Computed values

formula & space group & case & method & result \\
\hline
tetragonal SrTiN2 & P4/nmm & - & r2SCAN+rVV10 & ρ 4.72 g/cc; energy above the lowest-energy combination of other phases -130 meV atom⁻¹; cohesive energy 5.79 eV atom⁻¹ \\
wurtzite-derived Zn2PN3 & - & - & r2SCAN shifted to the HSE06 gap & index of refraction along a at a wavelength of 589 nm 2.18; nb(589 nm) 2.18; refractive index at 589 nm for light polarized along c 2.19 \\
orthorhombic InAsSe & Pnma & calculated at 600 K & r2SCAN+rVV10 & median group speed of heat-carrying modes in the direction of poorest heat conduction 1.1 km/s; median lifetime of heat-carrying phonons along the direction of lowest thermal conductivity 17 ps \\
Sn3PbS3Se & Cm & - & PBEsol & bulk modulus K 55 GPa \\